HSE06 run on trigonal CaRbSbBr6 in No. 163 finished: volume of the conventional unit cell (18 atoms) = 726.6 Å³, volume per atom = 40.37 Å³
PBEsol run on Ir3Ge in I4/mcm finished: volume of the unit cell (16 atoms) = 226.0 Å³, volume per atom = 14.13 Å³
BEEF-vdW run on tetragonal In2YMgO in No. 123 finished: cell volume = 119.6 Å³, number of formula units Z = 1
AM05 run on cubic ZnPdYLa in No. 216 finished: volume of the unit cell = 363.9 Å³, number of formula units Z = 4, volume per atom = 22.74 Å³
r2SCAN+U run on PbNi7Ge12O32 in Cm finished: cell volume = 1101 Å³, number of atoms in the cell = 104
r2SCAN run on monoclinic Al2Zn4AgLiO8 in No. 6 finished: cell volume V (16 atoms) = 185.9 Å³
PBEsol run on monoclinic NbTa2SbO10 in No. 6 finished: volume of the unit cell (14 atoms) = 231.1 Å³
HSE06+D3(BJ) run on rhombohedral Sc2SiGeSe6 in No. 146 finished: cell volume (hexagonal axes, 30 atoms) = 695.2 Å³
r2SCAN run on orthorhombic Al2CuMgGeAs3S2 in No. 21 finished: volume of the conventional unit cell (Z = 4) = 863.6 Å³
MACE-MPA-0 (machine-learned potential) run on tetragonal Ba2TeSe2 in No. 139 finished: unit cell volume = 350.8 Å³, number of atoms in the cell = 10
r2SCAN+rVV10 run on monoclinic Li2WO6Te in No. 14 finished: volume of the unit cell (Z = 4) = 477.2 Å³
SevenNet-l3i5 (machine-learned potential) run on wolframite-type scandium tantalate in No. 13 finished: unit cell volume = 143.8 Å³, number of formula units Z = 2
PBEsol run on rhombohedral Zn3HgS2Te2 in No. 160 finished: conventional cell volume (hexagonal axes, 24 atoms) = 595.5 Å³
PBEsol run on orthorhombic hafnium digermanide in No. 63 finished: volume of the unit cell (12 atoms) = 209.6 Å³
PBE run on MoRu11 in R32 finished: unit cell volume (hexagonal axes) = 500.6 Å³, number of formula units Z = 3
PBE0 run on orthorhombic lithium gallium selenide in No. 33 finished: volume of the conventional unit cell (Z = 4) = 375.5 Å³
HSE06 run on tetragonal TiZrSi in No. 129 finished: cell volume (Z = 2) = 106.2 Å³, volume per atom = 17.71 Å³
PET-OMat-S (machine-learned potential) run on Cu3Bi in Pmmn finished: cell volume V = 130.9 Å³, number of formula units Z = 2
r2SCAN run on cubic HfBeF6 in No. 225 finished: unit-cell volume (32 atoms) = 418.9 Å³
r2SCAN run on orthorhombic Sn2TeO7 in No. 20 finished: volume of the conventional unit cell = 467.2 Å³, number of formula units Z = 4
PBEsol run on Mg2NbCu3 in P4/mmm finished: cell volume V = 88.57 Å³, number of formula units Z = 1
r2SCAN run on tetragonal BiInNi2 in No. 99 finished: unit-cell volume (4 atoms) = 70.93 Å³, volume per atom = 17.73 Å³
rVV10 run on monoclinic C4H10F4GeS2 in No. 14 finished: unit cell volume = 844.9 Å³, number of atoms in the cell = 84
PET-OMat-S (machine-learned potential) run on PtPdNi5 in Imm2 finished: volume of the conventional unit cell = 171.7 Å³, number of atoms in the cell = 14
SevenNet-0 (machine-learned potential) run on orthorhombic VTa2C3 in No. 71 finished: volume of the unit cell (12 atoms) = 127.1 Å³
SevenNet-0 (machine-learned potential) run on vacancy-ordered double perovskite Cs2PtBr6 in Fm-3m finished: unit cell volume (36 atoms) = 1325 Å³
r2SCAN run on trigonal InCdTlI6 in No. 149 finished: unit cell volume (9 atoms) = 385.4 Å³
r2SCAN run on Sc2CuGa8 in P4/mmm finished: unit cell volume (Z = 1) = 184.0 Å³
HSE06+D3 run on cuprite (cuprous oxide) finished: unit cell volume = 75.48 Å³, number of atoms in the cell = 6
vdW-DF-cx run on monoclinic Ge4SSe3 in No. 6 finished: cell volume = 180.1 Å³, number of formula units Z = 1
PBEsol run on hexagonal AuK5P2 in No. 194 finished: unit cell volume (Z = 2) = 504.7 Å³
BEEF-vdW run on NbWS4 in Amm2 finished: unit cell volume (Z = 2) = 243.6 Å³